Calculated properties

formula	space group	system	theory	share of the lattice thermal conductivity that is tunnelling between modes at 300 K by the Boltzmann equation in r2SCAN, with one element's mass changed [%]	share of the heat-carrying phonons' scattering that is by four-phonon collisions at 300 K by the Boltzmann equation in r2SCAN, with one element's mass changed [%]	free path beyond which half of the heat is carried at 300 K by the Boltzmann equation in r2SCAN, with one element's mass changed [nm]	lattice thermal conductivity along a at 300 K by the Boltzmann equation in r2SCAN, with one element's mass changed [W/(m K)]	lattice thermal conductivity along b at 300 K by the Boltzmann equation in r2SCAN, with one element's mass changed [W/(m K)]	lattice thermal conductivity along c at 300 K by the Boltzmann equation in r2SCAN, with one element's mass changed [W/(m K)]
rhombohedral HgMgTeSe	R3m	temperature: 300, mass of: Hg, mass: 112.4	Boltzmann equation in r2SCAN+rVV10, with Hg's mass set to 112.4	5.50	35.4	10.7	2.12	2.12	1.03
monoclinic MoSr₅N₅	C2/m	temperature: 300, mass of: Mo, mass: 52.0	Boltzmann equation in r2SCAN+rVV10, with Mo's mass set to 52	11.83	7.2	36.5	2.41	2.57	1.48
monoclinic lithium zinc germanate (Li₂ZnGeO₄)	Pc	temperature: 300, mass of: Li, mass: 23.0	Boltzmann equation in r2SCAN, with Li's mass set to 23	2.37	4.7	81.1	12.70	11.00	11.07
monoclinic Ga₄BaO₇	C2/c	temperature: 300, mass of: Ba, mass: 40.1	Boltzmann equation in r2SCAN, with Ba's mass set to 40.1	8.53	13.1	52.2	4.62	4.39	7.55
tetragonal SnMg₂SiP₄	I-4	temperature: 300, mass of: P, mass: 74.9	Boltzmann equation in r2SCAN, with P's mass set to 74.9	0.35	7.4	222.8	17.33	17.33	17.81
rhombohedral ScY₃S₆	R3	temperature: 300, mass of: Sc, mass: 114.8	Boltzmann equation in r2SCAN, with Sc's mass set to 114.8	4.00	5.0	64.1	4.30	4.30	5.13
rhombohedral Pd₂CsO₃	R-3m	temperature: 300, grain: 20, mass of: O, mass: 64.0	Boltzmann equation in r2SCAN, with O's mass set to 64	4.07	7.2	15.9	5.88	5.88	1.79
monoclinic InZnAgSe₃	Cm	temperature: 300, mass of: Se, mass: 127.6	Boltzmann equation in r2SCAN+rVV10, with Se's mass set to 127.6	6.58	37.5	14.4	1.30	1.66	1.16